First-principles data

DFT (r2SCAN) gives rhombohedral La3Pt7Au2 (R-3m) an energy above the convex hull of 31 meV atom⁻¹, an atomisation energy per atom of 5.83 eV/atom, a density of states at the Fermi energy of 0.56 per eV per atom, a Sommerfeld parameter γ from the bare DOS at EF of 16.0 mJ/(mol K²), a density ρ of 15.23 g/cm3 and a formation energy E_f calculated with spin–orbit coupling (SOC) of -0.948 eV/atom.
r²SCAN+U, harmonic, at constant volume gives CuCr2O4 (I41/amd) (element: Cu) a phonon heat capacity at 298 K in the harmonic approximation (r2SCAN+U) of 128.1 J/(mol K). As measured, it has a heat capacity of 148.08 J/(mol K) (298 K).
r²SCAN+U gives rhombohedral NiCr15O24 (R3) an energy above the convex hull of 12 meV atom⁻¹, a density of states at the Fermi energy of 0.26 per eV per atom, a Sommerfeld parameter γ from the bare DOS at EF of 24.0 mJ/(mol K²) and a density ρ of 5.24 g/cm3.
DFT (r2SCAN) predicts that orthorhombic MgRhP (Pnma) has an energy above the convex hull of 31 meV atom⁻¹, an atomisation energy per atom of 4.31 eV/atom, a density of states at the Fermi energy of 0.38 per eV per atom, a Sommerfeld parameter γ from the bare DOS at EF of 2.67 mJ/(mol K²) and a density ρ of 5.94 g/cm3.
a learned potential, harmonic, at constant volume, without any electrons' part, on a structure that the potential relaxed and DFT didn't predicts that monoclinic K2BaYSe3I (P2_1/m) has a constant-volume heat capacity CV at 298 K (MLIP, harmonic approximation) of 194.4 J/(mol K).
r²SCAN+rVV10 gives hexagonal CsGdS2 (P6_3/mmc) a heat capacity at constant volume (50 K) of 37.2 J/(mol K), a heat capacity at constant volume (100 K) of 67.6 J/(mol K), a heat capacity at constant volume (200 K) of 89.2 J/(mol K), a heat capacity at constant volume (298 K) of 94.8 J/(mol K), a heat capacity at constant volume (600 K) of 98.4 J/(mol K) and a heat capacity at constant volume (1000 K) of 99.2 J/(mol K).
DFT (r2SCAN) predicts that amorphous FeCoB (atomic ratio Fe:Co:B = 76:8:16) (remark: a learned potential made the glass) has a phonon entropy Sph (T = 300 K) of 3.04 k_B per atom and an E_ZPE of 47.0 meV atom⁻¹.
DFT (r2SCAN) predicts that skutterudite cobalt triarsenide (CoAs3) has a vibrational entropy at 50 K of 5.2 J/(mol K), a vibrational entropy at 100 K of 26.4 J/(mol K), a vibrational entropy at 200 K of 72.4 J/(mol K), a vibrational entropy at 298 K of 106.8 J/(mol K), a vibrational entropy at 600 K of 173.2 J/(mol K) and a vibrational entropy at 1000 K of 223.2 J/(mol K).
DFT (r2SCAN) gives Pd4PtCu (P2/m) an energy above the convex hull of 13 meV atom⁻¹, an atomisation energy per atom of 4.38 eV/atom, a density of states at the Fermi energy of 1.19 per eV per atom, a Sommerfeld parameter γ from the bare DOS at EF of 16.86 mJ/(mol K²), a density ρ of 13.07 g/cm3 and a formation energy E_f calculated with spin–orbit coupling (SOC) of -0.055 eV/atom.
DFT (r2SCAN) gives MnPd2Au6 (C2/m) an energy above the convex hull of 7 meV atom⁻¹, an atomisation energy per atom of 3.75 eV/atom, a density of states at the Fermi energy of 0.27 per eV per atom, a Sommerfeld parameter γ from the bare DOS at EF of 5.76 mJ/(mol K²), a density ρ of 16.06 g/cm3 and a formation energy E_f calculated with spin–orbit coupling (SOC) of -0.205 eV/atom.
PBEsol, harmonic, at constant volume predicts that cubic SrVO3 (Pm-3m) has an isochoric heat capacity at T = 298 K from harmonic lattice dynamics (DFT-PBEsol) of 98.0 J/(mol K).
DFT (r2SCAN) predicts that tetragonal ZrRh4Sn3 (I4/mmm) has an energy above the convex hull of 115 meV atom⁻¹, an atomisation energy per atom of 5.20 eV/atom, a density of states at the Fermi energy of 0.60 per eV per atom, a Sommerfeld parameter γ from the bare DOS at EF of 11.36 mJ/(mol K²), a density ρ of 10.5 g/cm3 and a formation energy E_f calculated with spin–orbit coupling (SOC) of -0.544 eV/atom.
DFT (r2SCAN) gives tetragonal Na3MoO4Cl (P4/nmm) a vibrational entropy at 50 K of 19.8 J/(mol K), a vibrational entropy at 100 K of 72.0 J/(mol K), a vibrational entropy at 200 K of 166.5 J/(mol K), a vibrational entropy at 298 K of 235.8 J/(mol K), a vibrational entropy at 600 K of 375.3 J/(mol K) and a vibrational entropy at 1000 K of 485.1 J/(mol K).
r²SCAN+U predicts that monoclinic Fe2V(PO4)3 (C2/c) has a heat capacity at constant volume (50 K) of 38 J/(mol K), a heat capacity at constant volume (100 K) of 112 J/(mol K), a heat capacity at constant volume (200 K) of 225 J/(mol K), a heat capacity at constant volume (298 K) of 293 J/(mol K), a heat capacity at constant volume (600 K) of 389 J/(mol K) and a heat capacity at constant volume (1000 K) of 425 J/(mol K).
DFT (r2SCAN) gives Sr2Ti2O5 (P4/mmm) an energy above the convex hull of 61 meV atom⁻¹, an atomisation energy per atom of 6.20 eV/atom, a density of states at the Fermi energy of 0.19 per eV per atom, a Sommerfeld parameter γ from the bare DOS at EF of 4.14 mJ/(mol K²) and a density ρ of 4.97 g/cm3.
DFT (r2SCAN) gives Ba2MgGa2 (C2/m) an energy above the convex hull of 39 meV atom⁻¹, an atomisation energy per atom of 2.67 eV/atom, a density of states at the Fermi energy of 0.67 per eV per atom, a Sommerfeld parameter γ from the bare DOS at EF of 7.90 mJ/(mol K²) and a density ρ of 4.59 g/cm3.